Computed values

* trigonal SiO2(01-11)/half-Heusler YPtSb(110): r2SCAN+rVV10 with HSE06 band edges VBO (SiO2 − YPtSb) -5.02 eV, CBO (SiO2 − YPtSb) 2.20 eV
* orthorhombic YCuS2(001)/rhombohedral InSe(0001): r2SCAN+rVV10 with HSE06 band edges VBO (YCuS2 − InSe) -0.21 eV, CBO (YCuS2 − InSe) 1.32 eV